| crystal | space group | case | functional | result |
|---|---|---|---|---|
| NaAgMgSnO4 | P21/c | point defect Pd_Ag | the study of a defect (r²SCAN+rVV10, against HSE06's band edges) | formation energy of the defect with the Fermi level at mid-gap, under growth conditions that favour it 1.24 eV |
| C6H8KN5O2 | C2/c | - | r²SCAN+rVV10 | first-order pressure coefficient of the electronic gap -33.0 meV/GPa; theoretical band-gap deformation potential dE_g/d ln V 0.47 eV; theoretical a_V (lowest direct gap) 0.40 eV; B 14.1 GPa |
| Nb2MnRu | P4/mmm | - | DFT (r2SCAN) | bare Drude plasma energy 4.52 eV; minimum unscreened plasma energy over polarizations 3.73 eV; lowest plasmon energy 10.73 eV; solar energy absorption of an opaque layer 40 %; T_vis of a 10 nm film 11 %; hyperbolic bandwidth 0.00 eV |
| Au(001) on top of WO3(−101) (monoclinic tungsten trioxide structure) | - | - | r²SCAN+rVV10 | interfacial distance 1.84 Å |